{"formula": "Co₃Si", "sg": "Pnma", "xc": "r²SCAN", "states at the Fermi level [per eV per atom]": 0.60}
{"formula": "VCuSb", "sg": "P4/nmm", "xc": "r²SCAN", "volume [Å³ per atom]": 16.7}
{"formula": "Rb₃BiU₃Se₈", "sg": "R3̄m", "xc": "r2SCAN+rVV10", "states at the Fermi level [per eV per atom]": 0.23}
{"formula": "LaYS2F2", "sg": "P4mm", "case": "holes", "xc": "HSE06 + SOC", "Seebeck coefficient at 300 K (doping 1e+18 per cm³) [μV/K]": 496, "Seebeck coefficient at 300 K (doping 1e+19 per cm³) [μV/K]": 305, "Seebeck coefficient at 300 K (doping 1e+20 per cm³) [μV/K]": 153, "Seebeck coefficient at 300 K (doping 1e+21 per cm³) [μV/K]": 69}